First-principles data

Within r2SCAN+rVV10, a HfS2 (0001)/InGaP2 (100) [zincblende (110)] stack is found to have a work of separation W_sep of 0.25 J/m², a minimum interfacial distance of 3.14 Å and a dipole potential step across the interface of 0.12 eV. a Ba3As2O8 (0001)/hexagonal GaN (11-20) stack was studied in r2SCAN+rVV10, where its work of separation W_sep equals 0.624 J/m², its minimum interfacial distance equals 2.07 Å and its dipole potential step across the interface equals -2.92 eV. P63/m Nb3Te4(10-10) on Fm-3m Al(100) was studied in r2SCAN+rVV10, where its work of separation W_sep equals 1.32 J/m², its minimum interfacial distance equals 2.68 Å and its Φ(Nb3Te4) − Φ(Al) equals -0.512 eV. P-4m2 InGaAs2(100) [zincblende (110)] on F-43m TiPtSn(100) was studied in r2SCAN+rVV10, where its work of separation W_sep equals 1.44 J/m², its minimum interfacial distance equals 2.51 Å and its dipole potential step across the interface equals 0.37 eV. an YPt3 (100)/LaSb (100) stack was studied in r2SCAN+rVV10, where its work of separation W_sep equals 2.63 J/m² and its minimum interfacial distance equals 2.64 Å. a SrS2 (112)/SrAgP (10-12) stack was studied in r2SCAN+rVV10, where its work of separation W_sep equals 1.23 J/m², its minimum interfacial distance equals 2.85 Å and its dipole potential step across the interface equals -0.28 eV. Within r2SCAN+rVV10, a Cu (110)/Nb2Se3 (10-1) stack is found to have a work of separation W_sep of 1.35 J/m², a minimum interfacial distance of 2.36 Å and a Φ(Cu) − Φ(Nb2Se3) of -0.339 eV. an InP (111)B/CaCd2P2 (0001) stack was studied in r2SCAN+rVV10, where its work of separation W_sep equals 1.13 J/m², its minimum interfacial distance equals 2.45 Å and its dipole potential step across the interface equals 0.0407 eV. Within r2SCAN+rVV10, a Si (110)/SrCu2O2 (100) stack is found to have a work of separation W_sep of 1.45 J/m², a minimum interfacial distance of 1.70 Å and a dipole potential step across the interface of 1.88 eV. Within r2SCAN+rVV10, a RbCl (100)/orthorhombic BaTiO3 (100) stack is found to have a work of separation W_sep of 0.404 J/m², a minimum interfacial distance of 2.61 Å and a dipole potential step across the interface of -0.861 eV. Sb(0001) on MoN(10−11) (δ-MoN structure) was studied in r2SCAN+rVV10, where its work of separation W_sep equals 1.48 J/m², its W_adh (upper limit 2 × metal surface energy) equals 0.601 J/m², its Young's contact angle equals 0 degrees and its separation between the metal and substrate slabs equals 2.28 Å. Within r2SCAN+rVV10, the Cu (001)/Ta-terminated Ta2N (0001) interface is found to have a work of separation W_sep of 4.41 J/m², a W_adh (upper limit 2 × metal surface energy) of 4.04 J/m², a Young's contact angle of 0 degrees and a separation between the metal and substrate slabs of 1.99 Å. Within r2SCAN+rVV10, a NbC (100)/MgO (100) stack, fit 2 (remark: this method failed a lab check: work of separation) is found to have a work of separation W_sep of 0.762 J/m². a GdScO3 (001)/ZnSe (110) stack was studied in r2SCAN+rVV10, where its work of separation W_sep equals 1.31 J/m², its minimum interfacial distance equals 1.95 Å and its dipole potential step across the interface equals -0.778 eV. the TiAl (101)/SrF2 (111) interface was studied in r2SCAN+rVV10 (remark: this method failed a lab check: a work of adhesion's change between two substrates), where its work of separation W_sep equals 0.68 J/m², its W_adh (upper limit 2 × metal surface energy) equals 0.68 J/m² and its Young's contact angle equals 132 degrees. Within r2SCAN+rVV10, a NbIr (110)/CdZnTe2 (001) [zincblende (100)] stack (remark: this method failed a lab check: work of separation) is found to have a work of separation W_sep of 2.14 J/m². Within r2SCAN+rVV10, a Na2Te (111)/CaSnF6 (01-12) stack is found to have a work of separation W_sep of 0.27 J/m², a minimum interfacial distance of 2.16 Å and a dipole potential step across the interface of -0.17 eV. Within r2SCAN+rVV10, a LuNbO4 (010)/CaMoO4 (112) stack is found to have a work of separation W_sep of 0.91 J/m², a minimum interfacial distance of 2.30 Å and a dipole potential step across the interface of 0.37 eV. Within r2SCAN+rVV10, R-3m KDyS2(0001) on Fd-3m Si(110), fit 2 is found to have a work of separation W_sep of 0.349 J/m², a minimum interfacial distance of 3.35 Å and a dipole potential step across the interface of -3.02 eV. Within r2SCAN+rVV10, the Ag (001)/RuO2 (110) interface is found to have a work of separation W_sep of 1.50 J/m², a W_adh (upper limit 2 × metal surface energy) of 1.50 J/m², a Young's contact angle of 81 degrees and a separation between the metal and substrate slabs of 1.63 Å. Within r2SCAN+rVV10, a Pd (100)/NiO (100) stack (remark: this method failed a lab check: work of separation) is found to have a work of separation W_sep of 1.82 J/m². a rhombohedral MoS2 (0001)/cubic PbTiO3 (100) stack was studied in r2SCAN+rVV10, where its work of separation W_sep equals 0.50 J/m², its minimum interfacial distance equals 2.85 Å and its dipole potential step across the interface equals -0.17 eV. Within r2SCAN+rVV10, a Cu (100)/HfC (100) stack is found to have a work of separation W_sep of 2.48 J/m², a minimum interfacial distance of 1.99 Å and a Φ(Cu) − Φ(HfC) of 0.535 eV. a Zr9S2 (101)/Cu3Sn (100) stack was studied in r2SCAN+rVV10, where its work of separation W_sep equals 2.98 J/m², its minimum interfacial distance equals 2.60 Å and its Φ(Zr9S2) − Φ(Cu3Sn) equals -1.21 eV.